1. Mg3CdSSeTe2 (space group #8): r²SCAN volume of the conventional unit cell 468.8 Å³, number of formula units Z 2
2. Rb2Ca2NpO6 (space group #12): r²SCAN volume of the conventional unit cell (Z = 2) 401.5 Å³
3. zirconium ditelluride (space group #186): r2SCAN+D4 volume of the conventional unit cell 193.1 Å³, number of formula units Z 2
4. pyrite-type osmium diselenide: optB88-vdW volume of the conventional unit cell 220.0 Å³, number of formula units Z 4
5. Sn2GeSi (space group #115): LDA volume of the conventional unit cell 107.7 Å³, number of atoms in the cell 4
6. PbSeO3 (space group P21/m): rev-vdW-DF2 volume of the conventional unit cell 160.0 Å³, number of atoms in the cell 10, volume per atom 16.00 Å³
7. CoNi3Si8 (space group #47): PET-MAD-S 1.6 (machine-learned potential) volume of the conventional unit cell 152.8 Å³, number of formula units Z 1
8. HfNb4 (space group #12): r2SCAN+SOC volume of the conventional unit cell (10 atoms) 187.7 Å³
9. gallium vanadate (space group #65): MACE-MPA-0 (machine-learned potential) volume of the conventional unit cell 123.8 Å³, number of formula units Z 2
10. SrSiVSbO8 (space group #143): PET-OMat-S (machine-learned potential) volume of the conventional unit cell 164.7 Å³, number of formula units Z 1
11. CdGaAsS (space group #160): SOGGA11-X volume of the conventional unit cell (hexagonal axes) 290.5 Å³, number of atoms in the cell 12, volume per atom 24.21 Å³
12. Fe2PdNi9 (space group #123): MACE-MPA-0 (machine-learned potential) volume of the conventional unit cell (12 atoms) 138.0 Å³, volume per atom 11.50 Å³
13. Hg4SSe3 (space group P3m1): PET-OMAD-S (machine-learned potential) volume of the conventional unit cell 223.4 Å³, number of formula units Z 1
14. ScHfTaO6 (space group #163): r²SCAN volume of the conventional unit cell 217.4 Å³, number of formula units Z 2
15. SrScCu10 (space group #191): PBE volume of the conventional unit cell 182.6 Å³, number of formula units Z 1, volume per atom 15.22 Å³
16. Fe4Ir2PtNi (space group #12): MACE-MPA-0 (machine-learned potential) volume of the conventional unit cell (Z = 2) 209.9 Å³